First-principles data

r2SCAN predicts that Sc3Ni3AlSi2 [P-62m] has a magnetic moment of 0.00 μB/formula unit.
revPBE gives AgMnF₄ [P4̄3m] a magnetic moment of 0.00 μB/formula unit.
r2SCAN gives BiCl3 [C2/m] a magnetic moment of 0.00 μB/formula unit.
r2SCAN predicts that CaTe₂O₅ [P4₂/nbc] has a magnetic moment of 0.00 μB/formula unit.
r2SCAN predicts that corundum-type lutetium(III) sulfide has a magnetic moment of 0.00 μB/formula unit.
r²SCANh predicts that Ni₅OF₈ [P1̄] has a magnetic moment of 0.00 μB/formula unit.
r2SCAN gives La3Mo2N6 [I4/mmm] a magnetic moment of 0.00 μB/formula unit.
r2SCAN gives Y6BiS3 [P21/m] (remark: the magnetic order is undecided) a magnetic moment of 1.10 μB/formula unit.